Calculations on tetragonal P4SiSnZn2 [I-4, tetragonal] with r2SCAN+rVV10 yield a unit cell volume of 328.2 Å³ and a number of formula units Z of 2.
With PBEsol, we obtain for orthorhombic Ge2NiPt [Pmc2_1, orthorhombic] a unit cell volume of 117.1 Å³ and a number of atoms in the cell of 8.
Calculations on tetragonal C3Sn [P-4m2, tetragonal] with PBEsol yield a unit cell volume of 40.39 Å³, a number of atoms in the cell of 4 and a volume per atom of 10.10 Å³.
With r2SCAN, we obtain for ZrCd [P4/mmm] a unit cell volume of 43.12 Å³ and a number of formula units Z of 1.
With rVV10, we obtain for trigonal NiSe2 [P-3m1, trigonal] a unit cell volume of 56.97 Å³ and a number of formula units Z of 1.
Calculations on rhombohedral Al6InP7 [R3m, rhombohedral] with PBEsol yield a unit cell volume (hexagonal axes) of 887.2 Å³ and a number of atoms in the cell of 42.
Calculations on dhcp Pd with WC yield a unit cell volume (4 atoms) of 58.61 Å³.
With PET-MAD-S 1.6 (machine-learned potential), we obtain for YAl2Ge2 [P-3m1] a unit cell volume (Z = 1) of 103.7 Å³.
Calculations on cubic K2Pb2Te3 [I2_13, cubic] with r2SCAN+rVV10 yield a unit cell volume (28 atoms) of 990.1 Å³.
With MACE-MPA-0 (machine-learned potential), we obtain for tetragonal NpSn3 [P4/mmm, tetragonal] a unit cell volume of 102.7 Å³ and a number of atoms in the cell of 4.
With r2SCAN+U, we obtain for SrMn(CO3)2 [P21/c] a unit cell volume (Z = 2) of 244.6 Å³.
With r2SCAN+rVV10, we obtain for Li2Ba2ZnAs4 [Ibam] a unit cell volume (36 atoms) of 846.0 Å³.
Calculations on CsPd6Te2 [P4/mmm] with r2SCAN yield a unit cell volume (Z = 1) of 203.8 Å³.
Calculations on orthorhombic C2LaRu [Amm2, orthorhombic] with r2SCAN yield a unit cell volume of 121.8 Å³ and a number of formula units Z of 2.
With r2SCAN+rVV10, we obtain for ZrCl3 [P-1] a unit cell volume of 198.0 Å³ and a number of atoms in the cell of 8.
With MACE-MPA-0 (machine-learned potential), we obtain for cubic O6Pb2SnTi [Fm-3m, cubic] a unit cell volume (Z = 4) of 530.6 Å³.